Formula; Symmetry; Case; Method; Remark; Result
monoclinic Co2MnTe3; P21/m; -; r2SCAN+rVV10; -; "mean Bader basin volume (Co) 13.0 Å³; mean Bader basin volume (Mn) 12.3 Å³; mean Bader basin volume (Te) 32.8 Å³"
monoclinic Cs2PbCoBr6; C2/m; -; r2SCAN+U+rVV10; -; "field gradient Vzz (Cs) 3.40 ×10²¹ V/m²; field gradient's asymmetry (Cs) 0.37; quadrupole coupling size (Cs) 0.282 MHz; highest NQR line (Cs) 0.060 MHz; field gradient Vzz (Pb) -8.02 ×10²¹ V/m²; field gradient's asymmetry (Pb) 0.35"
tetragonal MgBeSn2P4; I-4; magnesium vacancy (VMg); r2SCAN with HSE06 band edges; further charges may be stable; "zero phonon line (hole capture at charge -2) 0.94 eV; relaxation energy (hole capture at charge -2) 0.12 eV; mean phonon energy (hole capture at charge -2) 29 meV; lower bound on the Huang Rhys factor (hole capture at charge -2) 4.3; classical barrier to nonradiative capture (hole capture at charge -2) 1.37 eV; emission peak if radiative (hole capture at charge -2) 0.82 eV"
tetragonal SrPd9Sb2; I41/amd; -; DFT (r2SCAN); -; "reflectance (450 nm) 57 %; reflectance (550 nm) 59 %; reflectance (633 nm) 59 %; reflectance (650 nm) 60 %"
monoclinic SbS2; P21; same cell size and shape as AsS2; DD-RSH-CAM+SOC; -; theoretical band gap 1.37 eV
NiAu4Zn5; P4/mmm; -; DFT (r2SCAN); metallic, and in good metals electrons carry most of the heat; "bulk over shear modulus 5.63; longitudinal sound speed 3.64 km/s; transverse sound speed 1.38 km/s; mean sound speed 1.57 km/s; Debye temperature 190 K; minimum lattice thermal conductivity 0.59 W/(m K)"
BaY2ZnO5; Pnma; holes; r2SCAN+SOC; -; "Seebeck coefficient at 900 K (doping 1e+18 per cm³) 714 μV/K; Seebeck coefficient at 900 K (doping 1e+19 per cm³) 516 μV/K; Seebeck coefficient at 900 K (doping 1e+20 per cm³) 319 μV/K; Seebeck coefficient at 900 K (doping 1e+21 per cm³) 130 μV/K"
hexagonal vanadium(II) selenide; P-6m2; -; DFT (PBEsol); -; bulk modulus 152 GPa
hexagonal YZnGa; P63/mmc; -; DFT (r2SCAN); -; "interband ε2 (0.5 eV) 128; interband ε2 (0.75 eV) 32; interband ε2 (1 eV) 18; interband ε2 (1.25 eV) 21; interband ε2 (1.5 eV) 24; interband ε2 (2 eV) 12"
orthorhombic Cs2Li2ZrSe4; C222; -; DFT (PBEsol); -; bulk modulus 17 GPa
Ti4N3; Pm-3m; -; DFT (r2SCAN); -; formation energy -1.66 eV per atom
tetragonal La2Pt3CuSn4; P-4m2; -; DFT (r2SCAN); -; resistivity times mean free path along worst axis 22.5 ×10⁻¹⁶ Ω m²
Zn2TiO4; Imma; -; r2SCAN+SOC; -; "valence spin splitting 0.00 meV; valence spin splitting coefficient α 0.00 eV Å; conduction spin splitting 0.00 meV; conduction spin splitting coefficient α 0.00 eV Å"
orthorhombic MgHf2O5; Cmcm; lithium at the magnesium position (LiMg), growth conditions most conducive to defect formation; r2SCAN with HSE06 band edges; -; formation energy with Fermi level in mid gap -0.17 eV
monoclinic Y4Pd2Ga5; P2/m; -; DFT (r2SCAN); -; elastic constant (C46) 1.1 GPa
tetragonal Fe3Co3Ni2; P4mm; -; DFT (PBEsol); -; "density 8.865 g/cm³; mean distance to the nearest neighbour 2.404 Å; lattice constant a 2.836 Å; lattice constant c 10.75 Å; mean distance from the Ni site to its first shell of neighbours 2.522 Å"
melt-quenched amorphous Nb0.58Si0.42O2.29; -; -; r2SCAN+rVV10; "a learned potential made the glass; the cells have voids"; "mean Born charge (Nb) 5.64 e; mean Born charge (O) -2.12 e; mean Born charge (Si) 3.81 e"
SrIn2CrF8; P-1; -; r2SCAN+U; -; "hole mass (at 8° from b) 14 m_e; hole mass (at 10° from the normal to the bc plane) 20 m_e"
rhombohedral In3Se4; R-3m; -; r2SCAN+rVV10, for the best-conducting or the mean polarisation; -; photon energy at which transitions between bands give an ε2 of 1 for the best-conducting or the mean polarisation 1.10 eV
tetragonal Sc3IrRhSn; I4/mmm; -; SevenNet-0 (machine-learned potential); -; volume 19.0 Å³ per atom
cubic Rb2CdZnF6; Fm-3m; -; optB88-vdW; -; "Poisson's ratio (Hill average) 0.292; longitudinal speed of sound in a polycrystal 5.074 km/s; transverse speed of sound in a polycrystal 2.750 km/s; elastic Debye temperature 363.3 K"
monoclinic Bi(HSeO3)(SeO3); Cc; oxygen vacancy (VO), Wyckoff position 4a (0.22, 0.33, 0.62); DD-RSH-CAM; -; "transition level above valence band (+2/+1) 2.31 eV; transition level below conduction band (+2/+1) 3.87 eV; transition level above valence band (+1/0) 2.88 eV; transition level below conduction band (+1/0) 3.30 eV"
ScRhSi; Pnma; -; DFT (PBEsol); -; "shear modulus 79 GPa; Young's modulus 204 GPa"
orthorhombic CaNi5Zn7; Imm2; (010) surface plane, spin polarisation off; DFT (r2SCAN); -; surface energy 1.41 J/m²